- Hf(CO3)2 (space group P2_1/c, no. 14): r2SCAN meta-GGA volume of the unit cell 229.9 Å³, number of formula units Z 2
- TiCo2As2 (space group P-3m1, no. 164): r2SCAN meta-GGA volume of the unit cell 72.50 Å³, number of atoms in the cell 5
- TiSi3O8 (space group P2/m, no. 10): optB88-vdW volume of the unit cell 104.3 Å³, number of formula units Z 1, volume per atom 8.695 Å³
- PuNi3-type ThFe3 (space group R-3m, no. 166): r2SCAN meta-GGA volume of the unit cell (hexagonal axes, Z = 9) 589.3 Å³